{"formula": "Heusler Co2FeGa", "xc": "DFT-r2SCAN", "conventional cell volume [Å³]": 182.4, "number of atoms in the cell": 16}